Computed values

Bi3Sr2 (space group Immm) | r2SCAN+rVV10 | unscreened free-carrier plasma energy ħω_p: 4.44 eV | smallest eigenvalue of the unscreened plasma frequency tensor: 1.22 eV | lowest-energy plasmon: 10.83 eV | solar absorptivity of the opaque material: 50 % | VLT (10 nm film): 30 % | width of the energy range where the principal components of Re ε differ in sign: 0.67 eV
MnPt5Si (space group P4/mmm) | r²SCAN | unscreened free-carrier plasma energy ħω_p: 5.49 eV | smallest eigenvalue of the unscreened plasma frequency tensor: 5.31 eV | −Re(ε)/Im(ε) at a wavelength of 633 nm: 0.01 | solar absorptivity of the opaque material: 38 % | VLT (10 nm film): 17 % | average interband ε₂ between 800 and 2500 nm: 27
BaCaRh4 (space group F-43m) | r²SCAN | unscreened free-carrier plasma energy ħω_p: 4.30 eV | lowest-energy plasmon: 8.83 eV | −Re(ε)/Im(ε) at a wavelength of 633 nm: 0.72 | solar absorptivity of the opaque material: 35 % | VLT (10 nm film): 30 % | average interband ε₂ between 800 and 2500 nm: 47
As2Ge2Zr5 (space group Cmce) | r²SCAN | unscreened free-carrier plasma energy ħω_p: 2.12 eV | smallest eigenvalue of the unscreened plasma frequency tensor: 1.80 eV | lowest-energy plasmon: 18.15 eV | solar absorptivity of the opaque material: 48 % | VLT (10 nm film): 32 % | width of the energy range where the principal components of Re ε differ in sign: 0.00 eV
Cu15Rh2Sr2 (space group R-3m) | r²SCAN | unscreened free-carrier plasma energy ħω_p: 3.47 eV | smallest eigenvalue of the unscreened plasma frequency tensor: 3.12 eV | −Re(ε)/Im(ε) at a wavelength of 633 nm: 0.40 | solar absorptivity of the opaque material: 33 % | VLT (10 nm film): 24 % | width of the energy range where the principal components of Re ε differ in sign: 0.00 eV
AlGeSr (space group P-6m2) | r²SCAN | unscreened free-carrier plasma energy ħω_p: 4.05 eV | smallest eigenvalue of the unscreened plasma frequency tensor: 3.39 eV | lowest-energy plasmon: 12.57 eV | interband threshold energy E_ib: 0.80 eV | solar absorptivity of the opaque material: 57 % | VLT (10 nm film): 36 %
IrMgRhSi (space group F-43m) | r²SCAN | unscreened free-carrier plasma energy ħω_p: 4.41 eV | lowest-energy plasmon: 19.76 eV | solar absorptivity of the opaque material: 48 % | VLT (10 nm film): 29 % | average interband ε₂ between 800 and 2500 nm: 25
CaAgAu2Al2 (space group P-3m1) | r²SCAN | unscreened free-carrier plasma energy ħω_p: 6.07 eV | smallest eigenvalue of the unscreened plasma frequency tensor: 4.16 eV | lowest-energy plasmon: 7.89 eV | −Re(ε)/Im(ε) at a wavelength of 633 nm: 0.42 | solar absorptivity of the opaque material: 31 % | VLT (10 nm film): 31 %